Formula; Space group; Functional; Remark; Heat of formation [eV/atom]
tetragonal silver aluminum lead telluride AgAlPbTe4; I-4, tetragonal; DFT-HSE06; doubtful: it includes the strain energy of another functional's geometry; -0.3